{"formula": "KLiTmF5", "sg": "P21/c", "xc": "DFT-r2SCAN", "electron effective mass along the b axis [m_0]": 0.59, "me* at 9° from the ab-plane normal [m_0]": 0.61, "electron mass 9° off the a-axis [m_0]": 0.65}
{"formula": "A15 Mo₃Ge", "sg": "Pm3̄n, #223", "case": "dilute In impurity", "xc": "DFT-r2SCAN", "remark": "it replaces Ge; with a chemical potential of -0.62 eV for the replaced atom", "ΔH_sol (elemental solute reference) [eV]": 0.61}
{"formula": "MnCoGe", "sg": "Cmcm, #63", "xc": "PBEsol+DMFT", "maximum PM-phase persistent d-shell moment [μB]": 3.142, "largest unscreened (instantaneous) d-shell local moment [μB]": 3.382}
{"formula": "Li₄Ba₃Sn₈", "sg": "C2/m, #12", "case": "free holes", "xc": "HSE06 + SOC", "Seebeck coefficient S at T = 300 K and doping concentration 1e+18 cm⁻³ [μV/K]": -40, "Seebeck coefficient S at T = 300 K and doping concentration 1e+19 cm⁻³ [μV/K]": -40, "Seebeck coefficient S at T = 300 K and doping concentration 1e+20 cm⁻³ [μV/K]": -38, "Seebeck coefficient S at T = 300 K and doping concentration 1e+21 cm⁻³ [μV/K]": 31}
{"formula": "PbZrS₃", "sg": "Pnma, #62", "xc": "DFT-HSE06", "computed electronic band gap [eV]": 2.02}
{"formula": "Ca₇SBr₁₂", "sg": "R3̄, #148", "xc": "r2SCAN+rVV10", "E_form [eV/atom]": -2.29}
{"formula": "Ca₃YRhO₆", "sg": "R3̄c, #167", "case": "300 K", "xc": "DFT-r2SCAN", "heat-carrier mean free path (median) [nm]": 12, "median group velocity of heat-carrying phonons [km s⁻¹]": 3.3, "median τ of heat-carrying phonons [ps]": 3.4}
{"formula": "Hf₂PtS₆", "sg": "P3̄m1, #164", "case": "+2% uniaxial deformation along [112̄0]", "xc": "MACE-MPA-0+D3(BJ) (machine-learned potential)", "lowest Γ-point phonon frequency excluding acoustic modes (imaginary reported as negative) [cm⁻¹]": 17.81}
{"formula": "normal spinel Mg₂SnO₄", "xc": "DFT-r2SCAN", "mean longitudinal optical phonon energy [meV]": 74}
{"formula": "orthorhombic Y2W3O12", "sg": "Pbcn", "case": "electrons", "xc": "DFT-HSE06", "maximum power factor per unit relaxation time (PF/τ) at 300 K [×10¹⁰ W/(m K² s)]": 7.6, "maximum power factor per unit relaxation time (PF/τ) at 900 K [×10¹⁰ W/(m K² s)]": 9.9}
{"formula": "C₁₄H₂₀CoSi₂", "sg": "P2₁, #4", "xc": "r2SCAN+rVV10", "average volume of cobalt atoms by Bader partitioning [Å3]": 10.9, "average volume of silicon atoms by Bader partitioning [Å3]": 9.0, "average volume of carbon atoms by Bader partitioning [Å3]": 12.3, "average volume of hydrogen atoms by Bader partitioning [Å3]": 7.1}
{"formula": "tetragonal CsAuBr₃ perovskite", "xc": "r2SCAN-L", "E_form [eV/atom]": -1.01}